Calculated properties

HSE06 with spin–orbit coupling run on In0.25Ga0.75As0.3125Sb0.6875/In0.25Al0.125Ga0.625As0.125Sb0.875 on InAs(001) finished: E_c(second layer) - E_c(first layer) = 0.279 eV, E_v(first layer) - E_v(second layer) = -0.0833 eV, computed band gap of the first layer = 0.336 eV, computed band gap of the second layer = 0.532 eV
HSE06 with spin–orbit coupling run on In0.4375Al0.5625As0.875P0.125/Al0.5625Ga0.4375As0.6875P0.3125 on GaAs(001) finished: E_c(second layer) - E_c(first layer) = -0.060 eV, E_v(first layer) - E_v(second layer) = 0.183 eV, computed band gap of the first layer = 1.767 eV, computed band gap of the second layer = 1.890 eV
HSE06 with spin–orbit coupling run on GaSb0.75As0.25/In0.25Al0.25Ga0.5As heterojunction grown on InP(001) finished: E_c(second layer) - E_c(first layer) = -0.267 eV, E_v(first layer) - E_v(second layer) = 0.677 eV, computed band gap of the first layer = 0.634 eV, computed band gap of the second layer = 1.044 eV
HSE06 with spin–orbit coupling run on GaSb/In0.0625Ga0.9375As0.3125Sb0.6875 heterojunction grown on GaSb(001) finished: E_c(second layer) - E_c(first layer) = -0.328 eV, E_v(first layer) - E_v(second layer) = 0.0401 eV, computed band gap of the first layer = 0.589 eV, computed band gap of the second layer = 0.301 eV
HSE06 with spin–orbit coupling run on InP0.9375As0.0625/In0.6875Al0.3125As0.875P0.125 heterojunction grown on GaSb(001) finished: E_c(second layer) - E_c(first layer) = 0.006 eV, E_v(first layer) - E_v(second layer) = -0.136 eV, computed band gap of the first layer = 0.901 eV, computed band gap of the second layer = 0.771 eV
HSE06 with spin–orbit coupling run on Ga0.625Al0.375As/In0.6875Al0.25Ga0.0625As heterojunction grown on AlAs0.6875Sb0.3125(110) finished: E_c(second layer) - E_c(first layer) = -0.180 eV, E_v(first layer) - E_v(second layer) = -0.105 eV, computed band gap of the first layer = 1.229 eV, computed band gap of the second layer = 0.945 eV
a dielectric-dependent hybrid with spin–orbit coupling run on β-Ga2O3/β-In0.5Al1.5O3 heterojunction grown on β-Al0.75In0.5Ga0.75O3(010) finished: E_c(second layer) - E_c(first layer) = 0.851 eV, computed band gap of the first layer = 4.866 eV, computed band gap of the second layer = 5.982 eV
HSE06 with spin–orbit coupling run on ZnS0.25Se0.6875Te0.0625/ZnSe0.875S0.125 heterojunction grown on GaAs(001) finished: E_c(second layer) - E_c(first layer) = -0.009 eV, E_v(first layer) - E_v(second layer) = 0.120 eV, computed band gap of the first layer = 2.251 eV, computed band gap of the second layer = 2.362 eV
HSE06 with spin–orbit coupling run on Ge/MgS0.9375Se0.0625 on Ge(110) (remark: this method failed a lab check: barrier for electrons) finished: E_c(second layer) - E_c(first layer) = 0.475 eV
HSE06 with spin–orbit coupling run on GaAs0.75Sb0.25/GaAs0.625Sb0.375 on InP(001) finished: E_c(second layer) - E_c(first layer) = 0.089 eV, E_v(first layer) - E_v(second layer) = -0.053 eV, computed band gap of the first layer = 0.600 eV, computed band gap of the second layer = 0.637 eV
HSE06 with spin–orbit coupling run on In0.1875Al0.5625Ga0.25As/Al0.3125In0.6875P heterojunction grown on Al0.3125In0.6875P(001) finished: E_c(second layer) - E_c(first layer) = -0.016 eV, E_v(first layer) - E_v(second layer) = 0.327 eV, computed band gap of the first layer = 1.790 eV, computed band gap of the second layer = 2.101 eV
HSE06 with spin–orbit coupling run on Al0.75Ga0.25As0.875Sb0.125/GaAs heterojunction grown on GaAs0.875Sb0.125(001) finished: E_c(second layer) - E_c(first layer) = -0.320 eV, E_v(first layer) - E_v(second layer) = -0.251 eV, computed band gap of the first layer = 1.74 eV, computed band gap of the second layer = 1.16 eV
a dielectric-dependent hybrid with spin–orbit coupling run on LaScO3/AgTa0.5Sb0.5O3 on KTa0.75Sb0.25O3(001) (remark: this method failed a lab check: barrier for electrons) finished: E_c(second layer) - E_c(first layer) = -2.23 eV
a dielectric-dependent hybrid with spin–orbit coupling run on PbTi0.25Ge0.75O3/NaSbO3 on SrTiO3(001) (remark: this method failed a lab check: barrier for electrons) finished: E_c(second layer) - E_c(first layer) = -1.06 eV
HSE06 with spin–orbit coupling run on GaSb/Cd0.8125Hg0.1875Se heterojunction grown on Cd0.8125Hg0.1875Se(110) (remark: this method failed a lab check: barrier for electrons) finished: E_c(second layer) - E_c(first layer) = -0.762 eV
a dielectric-dependent hybrid with spin–orbit coupling run on KNb0.25Ta0.75O3/Ba0.5Sr0.5Zr0.25Ti0.75O3 heterojunction grown on Ba0.5Sr0.5Zr0.25Ti0.75O3(001) (remark: this method failed a lab check: barrier for electrons) finished: E_c(second layer) - E_c(first layer) = 0.282 eV